DFT results

Within DFT-PBEsol, K$_2$AlInTe$_4$ [I$\bar{4}$2m, #121] is found to have an elastic Debye temperature of 167.6 K.

Within MACE-MPA-0 (machine-learned potential), In$_4$AuAs$_5$ [Imm2, #44] is found to have an elastic Debye temperature of 197.1 K.

Within DFT-HSE06, VCuGa2 [P4/mmm] is found to have an elastic Debye temperature of 448.6 K.

Within DFT-PBEsol, La3B4 [Immm] is found to have an elastic Debye temperature of 255.7 K.